First-principles data

Ac2CoMnO6 [C2/m, #12] | r2SCAN+U fit to orders | magnon band width W_mag (fit to spin configurations) 174 meV | Curie-Weiss temperature from energy mapping 484 K | spin-wave stiffness constant from a fit to the energies of magnetic configurations 209 meV Å²
CGe3 [P-4m2, #115] | r²SCAN | aggregate shear-wave velocity VS 3.708 km s⁻¹ | θD from elastic constants 474.9 K
Mn3(AsO4)2 (manganese(II) arsenate) [C2/m, #12] | r2SCAN+U | D_calc 4.83 g/cm³
CuHg3Te4(100) slab [P-43m, #215] | PBE | vacuum work function 5.01 eV
CoFe2(010) slab [Fmmm, #69], 7.9 Å thin film | PBEsol | net magnetization 2.32 μB/atom
Co9Ta2Ti [P-3m1, #164] | WC | mean density of states in a window of roughly ±0.4 eV centred on EF 1.197 states/eV per atom
BaGe [Cmcm], (010) surface | PBE | surface energy γ 0.24 J/m2
zinc blende aluminium phosphide [F-43m, #216], +2% biaxial (001) strain at constant perpendicular cell length | PBEsol | strain energy Es 9.350 meV per atom | direction-averaged in-plane stress σip (positive for tension) 3.583 GPa